Calculations on Fe2CoNiGe8 [Immm] (+1.6% biaxial strain in the (010) plane) with SevenNet-0 (machine-learned potential) yield an energy relative to the unstrained structure of 5.139 meV per atom and a mean in-plane stress σ$_∥$ (positive = tensile) of 2.946 GPa.
With r2SCAN+D3(BJ), we obtain for Ba$_2$SeH$_2$ [I4/mmm] (under biaxial strain of +1% in the (100) plane, other dimensions fixed) an energy relative to the unstrained structure of 1.369 meV per atom and a mean in-plane stress σ$_∥$ (positive = tensile) of 0.903 GPa.
Calculations on Ag$_2$HgGeTe$_4$ [I$\bar{4}$2m] (under biaxial strain of +1.5% in the (100) plane, other dimensions fixed) with r²SCAN yield an energy relative to the unstrained structure of 3.990 meV per atom and a mean in-plane stress σ$_∥$ (positive = tensile) of 1.278 GPa.
Calculations on SnSi$_3$ [P$\bar{4}$m2] (+3% uniaxial deformation along [100]) with r²SCAN yield an energy relative to the unstrained structure of 8.519 meV per atom and a uniaxial stress σ (positive in tension) of 3.814 GPa.
Calculations on Cs2PtF6 [P-3m1] (+2.25% shear strain between [1-100] and [11-20]) with optB88-vdW yield an energy relative to the unstrained structure of 0.430 meV per atom and a tangential stress of 0.337 GPa.
Calculations on Sc$_5$C$_3$N [P6$_3$mc] (+1.5% shear deformation between [0001] and [1$\bar{1}$00]) with r²SCAN yield an energy relative to the unstrained structure of 0.490 meV per atom and a tangential stress of 0.681 GPa.
Calculations on GaAl2P2Sb [I-4m2] (+2% biaxial strain in the (001) plane) with PET-OMat-S (machine-learned potential) yield an energy relative to the unstrained structure of 5.633 meV per atom and a mean in-plane stress σ$_∥$ (positive = tensile) of 1.867 GPa.
With PET-OMat-S+D3(BJ) (machine-learned potential), we obtain for Ga$_3$AlAs$_3$Sb [R3m] (under biaxial strain of +2.4% in the (0001) plane, other dimensions fixed) an energy relative to the unstrained structure of 12.80 meV per atom and a mean in-plane stress σ$_∥$ (positive = tensile) of 3.305 GPa.